Computed values

Crystal	Space group	Theory	Result
Sr4Ir6O19	I23	r2SCAN	volume of the conventional unit cell (58 atoms) 797.5 Å³
W2GaC	P63/mmc	HSE12	volume of the conventional unit cell (8 atoms) 104.9 Å³
rhombohedral Mg4SnSe4Te	R3m, #160	rev-vdW-DF2	volume of the conventional unit cell (hexagonal axes) 689.8 Å³; number of atoms in the cell 30; volume per atom 22.99 Å³
orthorhombic ordered Ba0.5Sr0.5Hf0.5Ti0.5O3	Pmm2, #25	LDA	volume of the conventional unit cell 129.0 Å³; number of atoms in the cell 10
CdO	Fm-3m	PBE+D3	volume of the conventional unit cell 105.6 Å³; number of atoms in the cell 8
tetragonal Na4CdOF4	I4/mmm, #139	r2SCAN	volume of the conventional unit cell (60 atoms) 738.0 Å³
CuGa2PSeS	C2221	PBEsol	volume of the conventional unit cell (24 atoms) 478.0 Å³
orthorhombic MnAu2Zn8	Immm, #71	r2SCAN	volume of the conventional unit cell (22 atoms) 331.8 Å³
tetragonal Pb2ZrRuO6	P4/mmm, #123	PBEsol	volume of the conventional unit cell 131.6 Å³; number of atoms in the cell 10
orthorhombic MgIrCuZn	Pmmm, #47	PBEsol	volume of the conventional unit cell (Z = 1) 54.34 Å³
ThIr2Ge2	P4/nmm	PBEsol	volume of the conventional unit cell (Z = 2) 180.2 Å³; volume per atom 18.02 Å³
orthorhombic Hf2ZrNbO8	Amm2, #38	LDA	volume of the conventional unit cell (24 atoms) 252.3 Å³
rhombohedral Ti3V2N5	R-3m, #166	PET-OMAD-S (machine-learned potential)	volume of the conventional unit cell (hexagonal axes) 268.3 Å³; number of formula units Z 3
β-AgBiSe2	-	HSE06	volume of the conventional unit cell (hexagonal axes, Z = 3) 298.4 Å³; volume per atom 24.87 Å³
CaCoSi	Pnma	r2SCAN	volume of the conventional unit cell 196.8 Å³; number of atoms in the cell 12; volume per atom 16.40 Å³
Ca2O2BrCl	C2/m	rVV10	volume of the conventional unit cell 495.9 Å³; number of atoms in the cell 24
monoclinic LiMg3Hf4Co6	Pm, #6	vdW-DF2	volume of the conventional unit cell 235.2 Å³; number of atoms in the cell 14; volume per atom 16.80 Å³
Hf2SSe3	C2	MACE-MPA-0 (machine-learned potential)	volume of the conventional unit cell 795.9 Å³; number of formula units Z 4
TiAg2Cu3Al4	Cm	r2SCAN+D3(BJ)-ATM	volume of the conventional unit cell 299.2 Å³; number of formula units Z 2
rhombohedral SrIrZnSn	R3m, #160	MACE-MPA-0 (machine-learned potential)	volume of the conventional unit cell (hexagonal axes, 12 atoms) 297.9 Å³
inverse perovskite Ba3PbO	-	LDA	volume of the conventional unit cell 155.1 Å³; number of atoms in the cell 5
orthorhombic LaBO3	-	r2SCAN	volume of the conventional unit cell 248.0 Å³; number of formula units Z 4
tetragonal LaZrIr2Al	I-4m2, #119	r2SCAN	volume of the conventional unit cell (10 atoms) 208.0 Å³; volume per atom 20.80 Å³
trigonal ordered Rb0.5K0.5PbP	P3m1, #156	HSE06	volume of the conventional unit cell (6 atoms) 195.1 Å³; volume per atom 32.52 Å³